Simulation summary

Task: estimate the r2SCAN result for B20 MnSi [P213] (remark: doubtful).
Answer: unit cell volume 95.14 Å³ and number of atoms in the cell 8

Task: estimate the LDA result for In2GaAlN4 [Pm].
Answer: unit cell volume 103.5 Å³ and number of formula units Z 1

Task: estimate the PBEsol result for SnGe [P63mc].
Answer: unit cell volume (4 atoms) 114.1 Å³ and volume per atom 28.52 Å³

Q: What does LDA give for IrPd7 [Fm-3m]?
A: The unit cell volume (Z = 4) is 450.9 Å³.

Task: estimate the SevenNet-0 (machine-learned potential) result for YOBr [P4/nmm].
Answer: unit cell volume (6 atoms) 139.8 Å³

Task: estimate the RPBE result for beta-brass (CuZn) [Pm-3m].
Answer: unit cell volume 27.17 Å³ and number of atoms in the cell 2

Task: estimate the PBEsol result for SrAg2SiSSe3 [P1].
Answer: unit cell volume (Z = 1) 187.0 Å³ and volume per atom 23.37 Å³

Task: estimate the r2SCAN+U result for Lu2NiO4 [Pnma].
Answer: unit cell volume (Z = 4) 325.9 Å³

Q: What does PET-OMAD-S (machine-learned potential) give for CaWSe4 [I41/a]?
A: The unit cell volume is 638.5 Å³, the number of formula units Z is 4 and the volume per atom is 26.60 Å³.

Q: What does rVV10 give for K3Ga3SeS2Te3 [P1]?
A: The unit cell volume (12 atoms) is 348.3 Å³.

Q: What does HSE06 give for MgSi10C10 [P3m1]?
A: The unit cell volume is 220.7 Å³ and the number of atoms in the cell is 21.

Task: estimate the TPSS result for NbSiP [P4/nmm].
Answer: unit cell volume (6 atoms) 90.72 Å³ and volume per atom 15.12 Å³